Simulation summary

[r2SCAN+U] monoclinic CsV3[BP2O8(OH)2]2·2H2O (#12): net magnetic moment = 0.15 μB/atom
[r²SCAN] amorphous LaTiCaW (atomic ratio La:Ti:Ca:W = 44:26:24:6) (remark: a learned potential made the glass; the alloy has partly unmixed): density = 4.87 g/cm³